{"compound": "NbPdGa", "space_group": "P63/mmc", "method": "r2SCAN meta-GGA", "formation energy relative to the convex hull [meV/atom]": 72, "atomization energy per atom [eV/atom]": 4.91, "density of states at the Fermi level [per eV per atom]": 0.59, "γ_band [mJ/(mol K²)]": 4.20, "density [g/cm3]": 9.51}
{"compound": "TaTiO₄", "space_group": "I4₁md", "method": "r²SCAN+U", "average atomic volume at 300 K [Å3/atom]": 11.50, "mass density at 300 K [g/cm3]": 7.05, "static bulk modulus [GPa]": 225, "incompressibility at 0 K [GPa]": 221, "incompressibility at 300 K [GPa]": 220, "heat capacity at constant pressure (T = 300 K) [J/(mol K)]": 114.0}
{"compound": "Zr₅Ge₃Te", "space_group": "C2/c", "method": "a learned potential, harmonic, at constant volume, without any electrons' part, on a structure that the potential relaxed and DFT didn't", "harmonic phonon heat capacity at 298 K calculated with a machine-learned potential [J/(mol K)]": 210.6}
{"compound": "Ga₅PdRu₄", "space_group": "P4/mmm", "method": "PBEsol+DMFT", "γ_el [mJ/(mol K²)]": 22.73}
{"compound": "In₃GdO₆", "space_group": "P2₁/c", "method": "PET-OMat, harmonic, on a structure that the potential relaxed and DFT didn't", "ω_upper/ω_lower of the lowest phonon gap (MLIP, 1 if none)": 1.02, "zero-point energy from a machine-learned potential [meV/atom]": 54.1, "vibrational contribution to the entropy at T = 298 K (ML potential) [J/(mol K)]": 233}
{"compound": "VNi2Al3", "space_group": "P4/mmm", "method": "r2SCAN meta-GGA", "formation energy relative to the convex hull [meV/atom]": 22, "atomization energy per atom [eV/atom]": 4.67, "density of states at the Fermi level [per eV per atom]": 0.33, "γ_band [mJ/(mol K²)]": 4.68, "density [g/cm3]": 5.43}
{"compound": "WRuAl2", "space_group": "Ama2", "system": "on the lattice of WRuIr2", "method": "PBEsol+DMFT", "γ_el [mJ/(mol K²)]": 6.988}
{"compound": "AuTiSi₂", "space_group": "P4/mmm", "method": "PBEsol+DMFT", "γ_el [mJ/(mol K²)]": 5.872}
{"compound": "Ba2PdAl4Si3", "space_group": "P-4m2", "method": "r2SCAN meta-GGA", "formation energy relative to the convex hull [meV/atom]": 117, "atomization energy per atom [eV/atom]": 4.05, "density of states at the Fermi level [per eV per atom]": 0.27, "γ_band [mJ/(mol K²)]": 6.3, "density [g/cm3]": 4.43}
{"compound": "VY₂PO₈", "space_group": "I4̄m2", "method": "DFT (PBEsol)", "one-third of the trace of the high-frequency dielectric tensor": 3.845, "orientation-averaged linear thermal expansion coefficient α_L(300 K) [10⁻⁶/K]": 4.206, "in-plane (⊥ c) coefficient of linear thermal expansion at 300 K [10⁻⁶/K]": 3.205, "CTE ∥ c at 300 K [10⁻⁶/K]": 6.208, "thermodynamic Grüneisen parameter γ_th at 300 K": 0.737, "C_p(300 K) [J/(mol K)]": 212.6}
{"compound": "NbSiC₂", "space_group": "Pmc2₁", "method": "PBEsol+DMFT", "γ_el [mJ/(mol K²)]": 3.880}
{"compound": "Ag₉In₄ (In → Ga substitution at 8 of 16 In sites)", "method": "r2SCAN meta-GGA", "excess volume relative to the pure elements [%]": -5.50, "formation enthalpy ΔH_f [eV/atom]": -0.0209, "decomposition energy (compound minus competing phases) [eV/atom]": 0.0121}
{"compound": "Ga₃InTi₂Dy", "space_group": "Fmm2", "method": "PBEsol+DMFT", "γ_el [mJ/(mol K²)]": 14.518}
{"compound": "AlRuCoSc", "space_group": "F4̄3m", "method": "r2SCAN meta-GGA", "formation energy relative to the convex hull [meV/atom]": 54, "atomization energy per atom [eV/atom]": 5.16, "density of states at the Fermi level [per eV per atom]": 0.92, "γ_band [mJ/(mol K²)]": 8.72, "density [g/cm3]": 6.80}
{"compound": "V₂Ti₂GeSi", "space_group": "P4mm", "method": "r2SCAN meta-GGA", "formation energy relative to the convex hull [meV/atom]": 0.0, "atomization energy per atom [eV/atom]": 5.22, "density of states at the Fermi level [per eV per atom]": 0.55, "γ_band [mJ/(mol K²)]": 7.80, "density [g/cm3]": 5.63}
{"compound": "La4NiPdN4", "space_group": "Cmmm", "system": "+1.2% biaxial strain in the (001) plane", "method": "PBEsol+DMFT", "γ_el [mJ/(mol K²)]": 0.52}
{"compound": "Mn₆Ta₇", "space_group": "R3̄m", "method": "r2SCAN meta-GGA", "formation energy relative to the convex hull [meV/atom]": 47, "atomization energy per atom [eV/atom]": 5.85, "density of states at the Fermi level [per eV per atom]": 0.82, "γ_band [mJ/(mol K²)]": 25.2, "density [g/cm3]": 13.27, "spin-orbit-corrected formation energy per atom [eV/atom]": -0.083}
{"compound": "Ge₀.₂₉As₀.₂₂Te₀.₄₉ glass", "method": "r²SCAN+rVV10", "remark": "a learned potential made the glass", "S_vib at T = 300 K [k_B per atom]": 5.33, "zero-point energy [meV/atom]": 22.7}
{"compound": "InZn₃Mg₄Ba₂", "space_group": "P4̄m2", "method": "r2SCAN meta-GGA", "formation energy relative to the convex hull [meV/atom]": 92, "atomization energy per atom [eV/atom]": 1.93, "density of states at the Fermi level [per eV per atom]": 0.53, "γ_band [mJ/(mol K²)]": 12.5, "density [g/cm3]": 4.16}
{"compound": "InAuMgSc", "space_group": "F4̄3m", "method": "r2SCAN meta-GGA", "formation energy relative to the convex hull [meV/atom]": 46, "atomization energy per atom [eV/atom]": 3.46, "density of states at the Fermi level [per eV per atom]": 0.31, "γ_band [mJ/(mol K²)]": 2.96, "density [g/cm3]": 7.94, "spin-orbit-corrected formation energy per atom [eV/atom]": -0.581}
{"compound": "Al₂CS", "space_group": "I4̄2d", "method": "r2SCAN meta-GGA", "wavenumber of the lowest-lying optical phonon at the Brillouin zone centre (negative if imaginary) [cm⁻¹]": 202.2, "orientation-averaged linear thermal expansion coefficient α_L(300 K) [10⁻⁶/K]": 4.501, "thermodynamic Grüneisen parameter γ_th at 300 K": 0.829, "C_p(300 K) [J/(mol K)]": 72.76, "S(298.15 K) [J/(mol K)]": 63.16}
{"compound": "AlPt₃Pd₆", "space_group": "P2₁/m", "method": "r2SCAN meta-GGA", "formation energy relative to the convex hull [meV/atom]": 21, "atomization energy per atom [eV/atom]": 4.81, "density of states at the Fermi level [per eV per atom]": 1.07, "γ_band [mJ/(mol K²)]": 25.2, "density [g/cm3]": 14.02, "spin-orbit-corrected formation energy per atom [eV/atom]": -0.283}
{"compound": "ErPO4", "space_group": "I41/amd", "method": "r2SCAN meta-GGA", "constant-volume heat capacity (Cv, 50 K) [J/(mol K)]": 13.2, "constant-volume heat capacity (Cv, 100 K) [J/(mol K)]": 40.2, "constant-volume heat capacity (Cv, 200 K) [J/(mol K)]": 76.8, "constant-volume heat capacity (Cv, 298 K) [J/(mol K)]": 98.4, "constant-volume heat capacity (Cv, 600 K) [J/(mol K)]": 129.6, "constant-volume heat capacity (Cv, 1000 K) [J/(mol K)]": 141.6}
{"compound": "Ru₂Lu₃Ge₃", "space_group": "Cmcm", "method": "r2SCAN meta-GGA", "formation energy relative to the convex hull [meV/atom]": 0.0, "atomization energy per atom [eV/atom]": 5.48, "density of states at the Fermi level [per eV per atom]": 0.33, "γ_band [mJ/(mol K²)]": 6.16, "density [g/cm3]": 10.35}
{"compound": "BiAu₆Pd₂", "space_group": "C2/m", "method": "r2SCAN meta-GGA", "formation energy relative to the convex hull [meV/atom]": 62, "atomization energy per atom [eV/atom]": 3.49, "density of states at the Fermi level [per eV per atom]": 0.32, "γ_band [mJ/(mol K²)]": 6.84, "density [g/cm3]": 16.43, "spin-orbit-corrected formation energy per atom [eV/atom]": -0.020}
{"compound": "Bi₃Rh₄Nb₄Sb", "space_group": "P4̄3m", "method": "PBEsol+DMFT", "γ_el [mJ/(mol K²)]": 71.17}
{"compound": "Fe₂Ge", "space_group": "P3̄m1", "method": "r2SCAN meta-GGA", "formation energy relative to the convex hull [meV/atom]": 107, "atomization energy per atom [eV/atom]": 4.36, "density of states at the Fermi level [per eV per atom]": 0.60, "γ_band [mJ/(mol K²)]": 4.23, "density [g/cm3]": 8.29}
{"compound": "RuTi₂", "space_group": "Cmcm", "method": "PBEsol+DMFT", "γ_el [mJ/(mol K²)]": 6.786}
{"compound": "ordered TiGe₁.₅Si₀.₅", "space_group": "C222₁", "method": "r2SCAN meta-GGA", "gravimetric heat capacity (T = 300 K) [kJ/(kg K)]": 0.412, "electronic contribution to the heat capacity [J/(mol K)]": 0.6}
{"compound": "Fe₂SrSe₄", "space_group": "I4/m", "system": "biaxially strained by +0.8% in the (001) plane", "method": "PBEsol+DMFT", "γ_el [mJ/(mol K²)]": 30.758}
{"compound": "V₂WTaS₈", "space_group": "Pmm2", "method": "PBEsol+DMFT", "γ_el [mJ/(mol K²)]": 30.00}
{"compound": "PtPdMgSc", "space_group": "F4̄3m", "method": "r2SCAN meta-GGA", "formation energy relative to the convex hull [meV/atom]": 8, "atomization energy per atom [eV/atom]": 4.89, "density of states at the Fermi level [per eV per atom]": 0.56, "γ_band [mJ/(mol K²)]": 5.24, "density [g/cm3]": 9.22, "spin-orbit-corrected formation energy per atom [eV/atom]": -0.996}